Al2La8Ba2Sb2O3 [P4/mmm, No. 123] was studied in r2SCAN+rVV10, where its volume equals 28 Å3/atom.
Within DFT (r2SCAN), Zn2IrMg3Y3 [P-62m, No. 189] is found to have an interband ε2 at 0.5 eV of 50, an interband ε2 at 0.75 eV of 41, an interband ε2 at 1 eV of 42, an interband ε2 at 1.25 eV of 23, an interband ε2 at 1.5 eV of 17 and an interband ε2 at 2 eV of 13.
Within r2SCAN+SOC, electrons in Rh2TeO6 [P42/mnm] (remark: The undoped crystal's own electrons and holes change the coefficient by 10 μV/K or more up to 10²⁰ per cm³ at 300 K, up to 10²⁰ at 600 K and up to 10²¹ at 900 K, and the second set's often at heavier doping and lower temperature too. Those values hang on the gap, and on giving electrons and holes the same relaxation time. r2SCAN usually makes a gap too narrow. HSE06 gives these bands a gap of 1.50 eV) is found to have a Seebeck coefficient at 900 K and a carrier concentration of 1e+18 cm⁻³ of -142 uV/K, a Seebeck coefficient at 900 K and a carrier concentration of 1e+19 cm⁻³ of -143 uV/K, a Seebeck coefficient at 900 K and a carrier concentration of 1e+20 cm⁻³ of -146 uV/K and a Seebeck coefficient at 900 K and a carrier concentration of 1e+21 cm⁻³ of -129 uV/K.
Within ensemble Monte Carlo (on r2SCAN's valleys corrected by HSE06), ZnAgLaAs2 [P3m1, No. 156] (remark: with imaginary phonons left out, with the atoms held under strain) is found to have a relative decrease in electron velocity between the peak-velocity field and twice that field of 14 %, an electron vd,max of 0.42 10⁷ cm/s, a field required for 90% of maximum electron velocity of 72 kV/cm, a longitudinal electron mobility (∥ E, Monte Carlo) of 72 cm2/V·s, an average energy per electron in an electric field of 100 kV/cm of 0.138 eV and an average electron transit velocity for the first 50 nm traveled in a 100 kV/cm field of 0.46 10⁷ cm/s.
CaCoIrGe2 [I-4m2] was studied in hybrid DFT (HSE06), where its maximum absolute site-projected moment within Co spheres equals 1.57 μ_B.
FeMgSr2O6 [Fm-3m, No. 225] was studied in r2SCAN+U, where its d ln M/d ln V equals 0.24 and its modulus of hydrostatic compression equals 139 GPa.
NpPO4F [Pnma, No. 62] was studied in r2SCAN+U, where its max. atomic-sphere spin moment ms equals 2.60 μ_B and its altermagnetic stabilisation energy, min E_other − min EAM equals -1.8 meV per magnetic atom.
Within r2SCAN+rVV10, the (10-10) surface plane of scandium(III) sulfide [R-3c, No. 167] (3.7-Å-thick slab) is found to have an E_vac − E_VBM of 6.7 eV.